First-principles data

* BaRu2BP (I4mm), (100) surface, 4.0 Å film: r²SCAN (remark: doubtful) density of states within about 0.2 eV of the Fermi level 0.449 states/eV per atom
* HfTaV2O6 (R3), under 20 GPa pressure: r²SCAN density of states within about 0.2 eV of the Fermi level 0.303 states/eV per atom, spin polarisation near the Fermi level 94.39 %, largest spin moment on one atom 2.277 μB
* AgTi (Cmme), on the lattice of MgTi: LAK density of states within about 0.2 eV of the Fermi level 0.780 states/eV per atom, mean Fermi velocity 2.612 10⁵ m/s
* B2 NiMn (Pm-3m): r²SCAN density of states within about 0.2 eV of the Fermi level 0.527 states/eV per atom, mean Fermi velocity 4.724 10⁵ m/s, spin polarisation near the Fermi level -41.83 %, largest spin moment on one atom 3.829 μB
* L10 TiRh: vdW-DF3-opt2 density of states within about 0.2 eV of the Fermi level 1.259 states/eV per atom, mean Fermi velocity 3.491 10⁵ m/s
* In4NPAs2 (P3m1): HSE06 density of states within about 0.2 eV of the Fermi level 0.049 states/eV per atom
* ScGe3 (Cmcm), (001) surface, 9.5 Å film: GGA-PBEsol density of states within about 0.2 eV of the Fermi level 0.485 states/eV per atom
* BiTe (Fm-3m): LDA (remark: doubtful) density of states within about 0.2 eV of the Fermi level 0.763 states/eV per atom
* Al5Se8 (0 0 1) surface (F-43m), 15.6 Å slab: GGA-PBEsol density of states within about 0.2 eV of the Fermi level 0.382 states/eV per atom
* V2CrMn (1 1 0) surface (Fm-3m), 8.1 Å slab: HISS density of states within about 0.2 eV of the Fermi level 0.565 states/eV per atom
* Ca2RhGaN (P4/mmm): vdW-DF3-opt1 density of states within about 0.2 eV of the Fermi level 0.522 states/eV per atom
* hexagonal Sb2Te, +1.5% uniaxial strain parallel to [11-20]: r2SCAN+D3(BJ) density of states within about 0.2 eV of the Fermi level 0.067 states/eV per atom, energy relative to the unstrained cell 1.115 meV/atom, uniaxial stress, positive in tension 0.770 GPa